Crystal & Symmetry & System & Theory & Remark & ΔE$_{f}$ [eV atom⁻¹] \\
\hline
Cd$_{5}$ZnNi$_{4}$Pd$_{2}$ & I4/mmm, No. 139 & - & DFT-PBEsol & - & -0.14 \\
In2AlGa3P4Sb2 & Cm & - & DFT (LDA) & doubtful: it includes the strain energy of another functional's geometry & -0.19 \\
BiSbOSe$_{2}$ & Cmc2$_{1}$, No. 36 & - & WC & doubtful: it includes the strain energy of another functional's geometry & -0.56 \\
Zn$_{5}$MgO$_{6}$ & C2/m, No. 12 & - & DFT-HSE06 & - & -1.64 \\
ZnCuBaAs$_{2}$ & I-4m2, No. 119 & - & MS-B86bl & - & -0.58 \\
Zn$_{3}$HfMg$_{2}$ & P4/mmm, No. 123 & - & PET-OMAD-S (machine-learned potential) & - & -0.14 \\
PtK$_{4}$O$_{4}$ & I4/m, No. 87 & - & DFT-r2SCAN & - & -1.27 \\
LuNi$_{0.25}$Cr$_{0.75}$O$_{3}$ & Pnma, No. 62 & randomly substituted solid solution & r2SCAN+U & - & -3.02 \\